crystal, space group, method, result
AuRu2La3, P4/mmm, DFT-r2SCAN, unscreened Drude plasma energy 3.68 eV; energy of the lowest plasmon mode 11.26 eV; total solar absorptance of an opaque surface 41 %; T_vis of a 10 nm film 19 %; energy width ΔE of the hyperbolic window 0.00 eV; average interband contribution to Im(ε) in the 800–2500 nm range 39
Y2IrPt3Al4, P-4m2, DFT-r2SCAN, "unscreened Drude plasma energy 4.33 eV; minimum principal-axis bare plasma energy ħω_p,min 3.58 eV; energy of the lowest plasmon mode 17.33 eV; negative of the ratio of the real to the imaginary part of the permittivity at 633 nm 0.23; total solar absorptance of an opaque surface 39 %; T_vis of a 10 nm film 31 %"
Au10AgSr, Pmmm, DFT-r2SCAN, "unscreened Drude plasma energy 5.29 eV; minimum principal-axis bare plasma energy ħω_p,min 4.67 eV; negative of the ratio of the real to the imaginary part of the permittivity at 633 nm 0.29; total solar absorptance of an opaque surface 35 %; T_vis of a 10 nm film 33 %; energy width ΔE of the hyperbolic window 0.00 eV"
LaAsSe, I4/mmm, r2SCAN+rVV10, "unscreened Drude plasma energy 4.90 eV; minimum principal-axis bare plasma energy ħω_p,min 0.67 eV; energy of the lowest plasmon mode 2.29 eV; width of the transparent window on the high-energy side of the plasmon 0.00 eV; total solar absorptance of an opaque surface 50 %"